Computed values

compound  symmetry  case  theory  remark  result
FrBiSe2  R-3m  -  r²SCAN+rVV10  -  computed minimum vertical gap between the valence and conduction bands 1.62 eV; computed band-gap energy (incl. SOC) 0.82 eV; computed direct band gap with SOC 1.09 eV
Ag3 F7 Ti1  R3m  -  hybrid DFT (HSE06)  -  computed minimum vertical band gap 3.441 eV; median photon energy hν for optical transitions 9.718 eV
Ca1 O6 Ti2 Zn1  C2/c  negative charge carriers (e⁻)  r²SCAN + spin-orbit coupling  -  300 K Seebeck coefficient when doped to 1e+18 carriers per cubic centimeter -746 μV K⁻¹; 300 K Seebeck coefficient when doped to 1e+19 carriers per cubic centimeter -548 μV K⁻¹; 300 K Seebeck coefficient when doped to 1e+20 carriers per cubic centimeter -350 μV K⁻¹; 300 K Seebeck coefficient when doped to 1e+21 carriers per cubic centimeter -154 μV K⁻¹
Pd1 Rh1 Sc1 Y1  F-43m  -  DFT (r2SCAN)  -  mean Bader effective charge QB of Y 1.64 e; mean Bader effective charge QB of Sc 1.57 e; mean Bader effective charge QB of Rh -1.75 e; mean Bader effective charge QB of Pd -1.46 e
amorphous Hf66Ta28Ti6 oxide  -  -  r²SCAN with HSE06's shift  a learned potential made the glass  computed E_Tauc 4.643 eV; real part of the refractive index at 633 nm 2.105
In2 S1 Zr6  Fm-3m  -  r²SCAN + spin-orbit coupling  -  r2SCAN-calculated gap including spin-orbit effects 0.08 eV
Ir1 Ni2 Zn3 Zr3  P-62m  -  DFT (r2SCAN)  -  cell volume per atom 16 A^3/atom
Al2 Mg1 P4 Si1  Pmn21  -  hybrid DFT (HSE06)  -  computed minimum vertical gap between the valence and conduction bands 2.69 eV
ε-NiIn  P6/mmm  at 300 K  DFT (r2SCAN)  metallic, and in good metals electrons carry most of the heat; the lattice part leaves out scattering by electrons, so may be too high  electronic part of the thermal conductivity at room temperature derived from the electrical resistivity via the W–F law 89 W/mK; a-axis lattice thermal conductivity 5.2 W/mK; κL along b 5.2 W/mK; LTC along the c-axis 6.4 W/mK
Fe1 Ge4 Sc2 Sn2  I4/mmm  -  DFT-PBEsol  -  calculated density 6.580 g/cm³; mean nearest-neighbour (NN) spacing 2.644 Å; length of lattice vector a 4.292 Å; c 18.46 Å; ⟨dNN⟩ (Ge site, 3-fold coordination) 2.514 Å
tetragonal WSi2(110)/monoclinic InGa3N4(010) [wurtzite (11-20)]  -  -  r²SCAN+rVV10 with HSE06 band edges  this method failed a lab check: a barrier's change between two metals on one substrate  n-type barrier height 0.116 eV; p-type barrier height 2.07 eV
As3 In1 Ti4  P63/mmc  ε_biax = +3% in the (11-20) plane, all other strains zero  DFT (r2SCAN)  -  DOS within ~0.4 eV of EF 0.700 states/eV per atom; ΔE vs. the undeformed cell 22.64 meV atom⁻¹; mean in-plane stress σ∥ (positive = tensile) 6.450 GPa
D019 TiCo3  -  -  r²SCAN + spin-orbit coupling  -  MAE/V -3.99 MJ/m³; MAE -0.39 meV per magnetic atom; spin part of the magnetisation 0.80 T
YNi2Zn9  I41/amd  -  DFT (r2SCAN)  metallic, and in good metals electrons carry most of the heat  bulk/shear modulus ratio 2.72; longitudinal sound velocity 4.65 km s⁻¹; vt 2.31 km s⁻¹; average acoustic velocity 2.59 km s⁻¹; characteristic Debye temperature Θ 317 K; minimum lattice contribution to the thermal conductivity 0.87 W/mK
Cu1 La2 Ru2  C2/c  -  DFT (r2SCAN)  -  abs. cross section per particle volume (small sphere in water, 400–700 nm) 11 μm²/μm³; abs. cross section per particle volume (small sphere in water, 700–1350 nm) 3.9 μm²/μm³
BaMg2P2O8  P-3  -  DFT-PBEsol  -  bulk elastic modulus 72 GPa
a-Y2O3–HfO2–Al2O3 (38.5 mol% Y2O3, 46.2 mol% HfO2, 15.4 mol% Al2O3)  -  -  r²SCAN with HSE06's shift  a learned potential made the glass  computed E_Tauc 5.58 eV; real part of the refractive index at 633 nm 1.982
T2-phase Ta5GeB2  -  -  DFT (r2SCAN)  -  width of the hyperbolic energy window 0.00 eV; C* value in CIELAB colour space 3; L* value 75.8; color coordinate a* 1; color coordinate b* 3; lowest principal plasma energy 3.50 eV
Ag1 Ni1 Zr1  P4/nmm  -  DFT (r2SCAN)  -  ε2^inter(3 eV) 19; ε2^inter(5 eV) 9.8
Ac2 Co1 Mn1 O6  Fm-3m  -  r²SCAN+U  -  effective DOS Nv (T = 300 K) 1.2e+20 cm⁻³; ΔE to next VB (same spin) 0.00 eV; magnitude of the VBM offset between spin channels 0.17 eV
Ge4 La2 Mn1 Ni3  P-4m2  -  PET-OMat-S (machine-learned potential)  without LO-TO splitting  ω_max(Γ) 239 cm⁻¹
orthorhombic ScGe(010) on top of cubic ScPtSb(110), lattice match 2  -  -  r²SCAN+rVV10  this method failed a lab check: work of separation  work of separation 1.76 J/m²
HgV2Se4  C2/m  -  r²SCAN+rVV10  -  density of states at the Fermi level with spin-orbit coupling 0.31 per eV per atom
Ge3 Zr5  P63/mcm  (0001) facet, outermost layer Zr3Ge3, subsurface 2 Zr and, on the other side, outermost layer 2 Zr, subsurface Zr3Ge3  DFT (r2SCAN)  -  avg. surface energy γs 1.78 J/m²; azimuthally averaged mean surface stress (tensile > 0) 1.9 N/m
Al1 As1 S1 Zn1  R3m  -  DFT (r2SCAN)  -  electron polaron coupling constant α 0.383; polaron binding energy E_pol (electron) 16 meV; electron polaron effective mass 0.21 m_0; Fröhlich electron-phonon coupling parameter for holes 0.633; polaron binding energy for holes 26 meV; hole-polaron mass m_pol 0.61 m_0
Au1 Sn1 Sr1  Pnma  -  DFT (r2SCAN)  -  position of the reflectivity dip 720 nm; reflectivity at the bottom of the spectral dip 43 %
C1 La5 Sb3  P63/mcm  -  DFT (r2SCAN)  -  bulk elastic modulus 60 GPa
Ba1 Cu1 O2  Cmmm  +0.8% strain applied along the [010] axis  WC  -  cell volume per atom 15 A^3/atom
rhombohedral SrZrN2(10-14)/monoclinic ScTaO4(010) junction  -  -  r²SCAN+rVV10 with HSE06 band edges  -  valence band discontinuity ΔEv (positive if higher in SrZrN2) 2.65 eV; conduction band discontinuity ΔEc (positive if higher in SrZrN2) -2.00 eV
Br9 Cr2 Li1 Rb3  P-3m1  -  r²SCAN+U+rVV10  -  in-plane (ab) electron effective mass 0.51 m_0; electron effective mass along c 0.77 m_0
SrLa2Ni4Ga2  C2/m  -  DFT (r2SCAN)  -  mean Sr Bader volume 19.4 Å3; mean La Bader volume 23.7 Å3; mean Ni Bader volume 18.0 Å3; mean Ga Bader volume 19.8 Å3
C2/m Ni3Sn4(100) on R-3 CaSnF6(01-12)  -  -  r²SCAN+rVV10  -  minimum interfacial distance 1.99 Å